Simulation summary

FrCaH3 (space group Pm-3m, no. 221) | r²SCAN | lattice vibrational entropy at 50 K 21.5 J/(mol K) | lattice vibrational entropy at 100 K 46.0 J/(mol K) | lattice vibrational entropy at 200 K 81.5 J/(mol K) | lattice vibrational entropy at 298 K 110.0 J/(mol K) | lattice vibrational entropy at 600 K 176.5 J/(mol K) | lattice vibrational entropy at 1000 K 234.5 J/(mol K)
FeZr6Cl14 (space group Cmce, no. 64) | r2SCAN+rVV10 | lattice vibrational entropy at 50 K 74 J/(mol K) | lattice vibrational entropy at 100 K 220 J/(mol K) | lattice vibrational entropy at 200 K 481 J/(mol K) | lattice vibrational entropy at 298 K 668 J/(mol K) | lattice vibrational entropy at 600 K 1016 J/(mol K) | lattice vibrational entropy at 1000 K 1281 J/(mol K)
Dy2O2(SO4) (space group C2/c, no. 15) | r²SCAN | lattice vibrational entropy at 50 K 12.6 J/(mol K) | lattice vibrational entropy at 100 K 46.8 J/(mol K) | lattice vibrational entropy at 200 K 114.3 J/(mol K) | lattice vibrational entropy at 298 K 170.1 J/(mol K) | lattice vibrational entropy at 600 K 296.1 J/(mol K) | lattice vibrational entropy at 1000 K 401.4 J/(mol K)
AgCr(SO4)2 (space group C2/m, no. 12) | r2SCAN+U | lattice vibrational entropy at 50 K 28 J/(mol K) | lattice vibrational entropy at 100 K 73 J/(mol K) | lattice vibrational entropy at 200 K 157 J/(mol K) | lattice vibrational entropy at 298 K 227 J/(mol K) | lattice vibrational entropy at 600 K 386 J/(mol K) | lattice vibrational entropy at 1000 K 524 J/(mol K)
PdRuF6 (space group R-3, no. 148) | r²SCAN | lattice vibrational entropy at 50 K 17.6 J/(mol K) | lattice vibrational entropy at 100 K 56.8 J/(mol K) | lattice vibrational entropy at 200 K 133.6 J/(mol K) | lattice vibrational entropy at 298 K 195.2 J/(mol K) | lattice vibrational entropy at 600 K 320.8 J/(mol K) | lattice vibrational entropy at 1000 K 419.2 J/(mol K)
AgAuGa2Te4 (space group I-4, no. 82) | r2SCAN+rVV10 | lattice vibrational entropy at 50 K 80.8 J/(mol K) | lattice vibrational entropy at 100 K 168.8 J/(mol K) | lattice vibrational entropy at 200 K 288.8 J/(mol K) | lattice vibrational entropy at 298 K 364.0 J/(mol K) | lattice vibrational entropy at 600 K 501.6 J/(mol K) | lattice vibrational entropy at 1000 K 602.4 J/(mol K)
monoclinic BiScO3 | r²SCAN | lattice vibrational entropy at 50 K 12.0 J/(mol K) | lattice vibrational entropy at 100 K 34.5 J/(mol K) | lattice vibrational entropy at 200 K 78.5 J/(mol K) | lattice vibrational entropy at 298 K 115.5 J/(mol K) | lattice vibrational entropy at 600 K 193.0 J/(mol K) | lattice vibrational entropy at 1000 K 254.5 J/(mol K)
(H3O)2ZrF6 (space group C2/c, no. 15) | r2SCAN+rVV10 | lattice vibrational entropy at 50 K 18 J/(mol K) | lattice vibrational entropy at 100 K 58 J/(mol K) | lattice vibrational entropy at 200 K 147 J/(mol K) | lattice vibrational entropy at 298 K 224 J/(mol K) | lattice vibrational entropy at 600 K 394 J/(mol K) | lattice vibrational entropy at 1000 K 544 J/(mol K)
NaPr2(SO4)2F3 (space group C2/c, no. 15) | r²SCAN | lattice vibrational entropy at 50 K 22 J/(mol K) | lattice vibrational entropy at 100 K 91 J/(mol K) | lattice vibrational entropy at 200 K 222 J/(mol K) | lattice vibrational entropy at 298 K 326 J/(mol K) | lattice vibrational entropy at 600 K 552 J/(mol K) | lattice vibrational entropy at 1000 K 741 J/(mol K)
VBe12 (space group I4/mmm, no. 139) | r²SCAN | lattice vibrational entropy at 50 K 1 J/(mol K) | lattice vibrational entropy at 100 K 10 J/(mol K) | lattice vibrational entropy at 200 K 61 J/(mol K) | lattice vibrational entropy at 298 K 127 J/(mol K) | lattice vibrational entropy at 600 K 302 J/(mol K) | lattice vibrational entropy at 1000 K 454 J/(mol K)
TiSn7O16 (space group Immm, no. 71) | r²SCAN | lattice vibrational entropy at 50 K 19 J/(mol K) | lattice vibrational entropy at 100 K 89 J/(mol K) | lattice vibrational entropy at 200 K 262 J/(mol K) | lattice vibrational entropy at 298 K 418 J/(mol K) | lattice vibrational entropy at 600 K 770 J/(mol K) | lattice vibrational entropy at 1000 K 1061 J/(mol K)
Sr2Cu3O4Br2 (space group I4/mmm, no. 139) | r²SCAN | lattice vibrational entropy at 50 K 37 J/(mol K) | lattice vibrational entropy at 100 K 111 J/(mol K) | lattice vibrational entropy at 200 K 235 J/(mol K) | lattice vibrational entropy at 298 K 324 J/(mol K) | lattice vibrational entropy at 600 K 503 J/(mol K) | lattice vibrational entropy at 1000 K 639 J/(mol K)
delafossite CuRhO2 | r²SCAN | lattice vibrational entropy at 50 K 6.8 J/(mol K) | lattice vibrational entropy at 100 K 22.4 J/(mol K) | lattice vibrational entropy at 200 K 52.4 J/(mol K) | lattice vibrational entropy at 298 K 79.2 J/(mol K) | lattice vibrational entropy at 600 K 138.0 J/(mol K) | lattice vibrational entropy at 1000 K 186.4 J/(mol K)
Ti3Ta2C4 (space group C2/m, no. 12) | r²SCAN | lattice vibrational entropy at 50 K 6.3 J/(mol K) | lattice vibrational entropy at 100 K 30.6 J/(mol K) | lattice vibrational entropy at 200 K 91.8 J/(mol K) | lattice vibrational entropy at 298 K 148.5 J/(mol K) | lattice vibrational entropy at 600 K 278.1 J/(mol K) | lattice vibrational entropy at 1000 K 386.1 J/(mol K)
MgIn2P2 (space group P63/mmc) | r²SCAN | lattice vibrational entropy at 50 K 21.5 J/(mol K) | lattice vibrational entropy at 100 K 60.5 J/(mol K) | lattice vibrational entropy at 200 K 125.5 J/(mol K) | lattice vibrational entropy at 298 K 170.5 J/(mol K) | lattice vibrational entropy at 600 K 254.5 J/(mol K) | lattice vibrational entropy at 1000 K 317.5 J/(mol K)
inverse spinel MgIn2O4 (space group P4122, no. 91) | r²SCAN | lattice vibrational entropy at 50 K 7.7 J/(mol K) | lattice vibrational entropy at 100 K 30.8 J/(mol K) | lattice vibrational entropy at 200 K 85.4 J/(mol K) | lattice vibrational entropy at 298 K 134.4 J/(mol K) | lattice vibrational entropy at 600 K 240.1 J/(mol K) | lattice vibrational entropy at 1000 K 325.5 J/(mol K)
Tl4ThTe4 (space group C2/m) | r2SCAN+rVV10 | lattice vibrational entropy at 50 K 146.7 J/(mol K) | lattice vibrational entropy at 100 K 275.4 J/(mol K) | lattice vibrational entropy at 200 K 423.0 J/(mol K) | lattice vibrational entropy at 298 K 510.3 J/(mol K) | lattice vibrational entropy at 600 K 666.9 J/(mol K) | lattice vibrational entropy at 1000 K 781.2 J/(mol K)
InMoSbO6 (space group P42nm, no. 102) | r²SCAN | lattice vibrational entropy at 50 K 7.2 J/(mol K) | lattice vibrational entropy at 100 K 35.1 J/(mol K) | lattice vibrational entropy at 200 K 101.7 J/(mol K) | lattice vibrational entropy at 298 K 162.0 J/(mol K) | lattice vibrational entropy at 600 K 296.1 J/(mol K) | lattice vibrational entropy at 1000 K 405.0 J/(mol K)
Co2ZrAl (space group Fm-3m, no. 225) | r²SCAN | lattice vibrational entropy at 50 K 4.4 J/(mol K) | lattice vibrational entropy at 100 K 24.4 J/(mol K) | lattice vibrational entropy at 200 K 70.4 J/(mol K) | lattice vibrational entropy at 298 K 104.8 J/(mol K) | lattice vibrational entropy at 600 K 170.8 J/(mol K) | lattice vibrational entropy at 1000 K 221.2 J/(mol K)
SrYCuSe2S (space group Cmcm, no. 63) | r²SCAN | lattice vibrational entropy at 50 K 26.4 J/(mol K) | lattice vibrational entropy at 100 K 81.6 J/(mol K) | lattice vibrational entropy at 200 K 166.2 J/(mol K) | lattice vibrational entropy at 298 K 221.4 J/(mol K) | lattice vibrational entropy at 600 K 323.4 J/(mol K) | lattice vibrational entropy at 1000 K 399.6 J/(mol K)
BaSrZnP2 (space group Cmc21, no. 36) | r2SCAN+rVV10 | lattice vibrational entropy at 50 K 22.5 J/(mol K) | lattice vibrational entropy at 100 K 65.5 J/(mol K) | lattice vibrational entropy at 200 K 133.0 J/(mol K) | lattice vibrational entropy at 298 K 179.0 J/(mol K) | lattice vibrational entropy at 600 K 263.5 J/(mol K) | lattice vibrational entropy at 1000 K 326.5 J/(mol K)
LaRh(BO3)2 (space group R-3, no. 148) | r²SCAN | lattice vibrational entropy at 50 K 13 J/(mol K) | lattice vibrational entropy at 100 K 45 J/(mol K) | lattice vibrational entropy at 200 K 110 J/(mol K) | lattice vibrational entropy at 298 K 166 J/(mol K) | lattice vibrational entropy at 600 K 296 J/(mol K) | lattice vibrational entropy at 1000 K 411 J/(mol K)
HfSnS3 (space group Pnma, no. 62) | r2SCAN+rVV10 | lattice vibrational entropy at 50 K 25.5 J/(mol K) | lattice vibrational entropy at 100 K 62.0 J/(mol K) | lattice vibrational entropy at 200 K 123.5 J/(mol K) | lattice vibrational entropy at 298 K 167.5 J/(mol K) | lattice vibrational entropy at 600 K 250.5 J/(mol K) | lattice vibrational entropy at 1000 K 313.5 J/(mol K)
BaAl4Se7 (space group Pc) | r2SCAN+rVV10 | lattice vibrational entropy at 50 K 72 J/(mol K) | lattice vibrational entropy at 100 K 168 J/(mol K) | lattice vibrational entropy at 200 K 316 J/(mol K) | lattice vibrational entropy at 298 K 420 J/(mol K) | lattice vibrational entropy at 600 K 618 J/(mol K) | lattice vibrational entropy at 1000 K 768 J/(mol K)
Mg6SnO8 (space group Fm-3m) | r²SCAN | lattice vibrational entropy at 50 K 4 J/(mol K) | lattice vibrational entropy at 100 K 32 J/(mol K) | lattice vibrational entropy at 200 K 130 J/(mol K) | lattice vibrational entropy at 298 K 230 J/(mol K) | lattice vibrational entropy at 600 K 453 J/(mol K) | lattice vibrational entropy at 1000 K 634 J/(mol K)
ErScS3 (space group Pnma) | r²SCAN | lattice vibrational entropy at 50 K 16.0 J/(mol K) | lattice vibrational entropy at 100 K 47.5 J/(mol K) | lattice vibrational entropy at 200 K 106.5 J/(mol K) | lattice vibrational entropy at 298 K 150.0 J/(mol K) | lattice vibrational entropy at 600 K 232.5 J/(mol K) | lattice vibrational entropy at 1000 K 295.5 J/(mol K)
KCeS2 (space group R-3m, no. 166) | r2SCAN+rVV10 | lattice vibrational entropy at 50 K 13.2 J/(mol K) | lattice vibrational entropy at 100 K 45.6 J/(mol K) | lattice vibrational entropy at 200 K 100.0 J/(mol K) | lattice vibrational entropy at 298 K 136.8 J/(mol K) | lattice vibrational entropy at 600 K 204.4 J/(mol K) | lattice vibrational entropy at 1000 K 254.8 J/(mol K)
α-Y2Si2O7 (space group P-1, no. 2) | r²SCAN | lattice vibrational entropy at 50 K 10 J/(mol K) | lattice vibrational entropy at 100 K 42 J/(mol K) | lattice vibrational entropy at 200 K 116 J/(mol K) | lattice vibrational entropy at 298 K 182 J/(mol K) | lattice vibrational entropy at 600 K 333 J/(mol K) | lattice vibrational entropy at 1000 K 463 J/(mol K)
FeMo3S4 (space group P-1, no. 2) | r²SCAN | lattice vibrational entropy at 50 K 12.8 J/(mol K) | lattice vibrational entropy at 100 K 48.8 J/(mol K) | lattice vibrational entropy at 200 K 131.2 J/(mol K) | lattice vibrational entropy at 298 K 196.8 J/(mol K) | lattice vibrational entropy at 600 K 327.2 J/(mol K) | lattice vibrational entropy at 1000 K 426.4 J/(mol K)
AgCr2S4 (space group Fd-3m) | r²SCAN | lattice vibrational entropy at 50 K 17.5 J/(mol K) | lattice vibrational entropy at 100 K 56.7 J/(mol K) | lattice vibrational entropy at 200 K 136.5 J/(mol K) | lattice vibrational entropy at 298 K 196.0 J/(mol K) | lattice vibrational entropy at 600 K 311.5 J/(mol K) | lattice vibrational entropy at 1000 K 399.0 J/(mol K)
L12 NbZn3 | r²SCAN | lattice vibrational entropy at 50 K 8.8 J/(mol K) | lattice vibrational entropy at 100 K 39.2 J/(mol K) | lattice vibrational entropy at 200 K 93.2 J/(mol K) | lattice vibrational entropy at 298 K 129.6 J/(mol K) | lattice vibrational entropy at 600 K 197.2 J/(mol K) | lattice vibrational entropy at 1000 K 248.0 J/(mol K)
CaZrRuO6 (space group P-31c) | r²SCAN | lattice vibrational entropy at 50 K 17.1 J/(mol K) | lattice vibrational entropy at 100 K 51.3 J/(mol K) | lattice vibrational entropy at 200 K 125.1 J/(mol K) | lattice vibrational entropy at 298 K 188.1 J/(mol K) | lattice vibrational entropy at 600 K 324.9 J/(mol K) | lattice vibrational entropy at 1000 K 434.7 J/(mol K)